- tetragonal Be2GeP4Sn [I-4]: r2SCAN+rVV10 cell volume (16 atoms) 297.0 Å³
- tetragonal AlNi6Te2 [I4mm]: DFT-r2SCAN cell volume (18 atoms) 257.9 Å³
- hexagonal Ba3N2Sb2Sr3 [P6_3/mmc]: DFT-r2SCAN cell volume 610.8 Å³, number of formula units Z 2
- tetragonal MoTa2 [P4/nmm]: DFT-HSE06 cell volume 102.9 Å³, number of formula units Z 2
- tetragonal Ga5LaY4 [P4/mmm]: DFT-PBEsol cell volume 225.5 Å³, number of formula units Z 1
- monoclinic CuIrO6Ta [Pc]: r2SCAN+U cell volume (Z = 2) 197.5 Å³
- rhombohedral Cd2IKO6 [R3]: DFT-r2SCAN cell volume (hexagonal axes, 30 atoms) 430.8 Å³
- hexagonal C7Ir2PtW8 [P-6m2]: DFT-r2SCAN cell volume 206.5 Å³, number of atoms in the cell 18, volume per atom 11.47 Å³
- Ra4Nb6O13 [I4/mmm]: DFT-PBEsol cell volume 662.9 Å³, number of atoms in the cell 46
- SC16 GaAs [Pa-3]: PET-OMat-S (machine-learned potential) cell volume (Z = 8) 351.0 Å³
- LaPO4 [I41/a]: DFT-r2SCAN cell volume 297.1 Å³, number of formula units Z 4
- orthorhombic Cl4F4K3Rb [Amm2]: r2SCAN+rVV10 cell volume (24 atoms) 527.1 Å³